Computed values

* LaPS4 (space group P21/m): r2SCAN+rVV10 La-site V_zz 7.13 ×10²¹ V/m², asymmetry parameter of the electric field gradient at La 0.93, magnitude of C_Q(La) 35.5 MHz, highest NQR transition frequency for La 6.90 MHz, P-site V_zz -2.08 ×10²¹ V/m², asymmetry parameter of the electric field gradient at P 0.59
* Ta2NiB2 (space group Immm): r2SCAN Ta-site V_zz 3.68 ×10²¹ V/m², asymmetry parameter of the electric field gradient at Ta 0.83, magnitude of C_Q(Ta) 282 MHz, highest NQR transition frequency for Ta 56.1 MHz, Ni-site V_zz 3.63 ×10²¹ V/m², asymmetry parameter of the electric field gradient at Ni 0.70